[LDA] SnGe3Se4 (Pm): cell volume = 178.8 Å³, number of formula units Z = 1
[LDA] C15 LaPt2: cell volume (Z = 8) = 454.9 Å³
[r²SCAN+U] Li2VO2F2 (Cm): cell volume = 275.2 Å³, number of atoms in the cell = 28, volume per atom = 9.830 Å³
[r²SCAN] rhombohedral SrGaSn5 (R-3m, No. 166): cell volume (hexagonal axes, Z = 6) = 1381 Å³, volume per atom = 32.89 Å³
[r²SCAN] trigonal Ba2Au12Ge7 (P-3, No. 147): cell volume = 431.3 Å³, number of atoms in the cell = 21
[r²SCAN+rVV10] trigonal NaRhTe2 (P-3m1, No. 164): cell volume = 98.80 Å³, number of formula units Z = 1, volume per atom = 24.70 Å³
[PBEsol] tetragonal ErS2 (P4/nmm, No. 129): cell volume (Z = 2) = 110.7 Å³, volume per atom = 18.45 Å³
[r²SCAN+U] orthorhombic RbCr(CO3)(OH)2 (Cmcm, No. 63): cell volume (Z = 4) = 466.4 Å³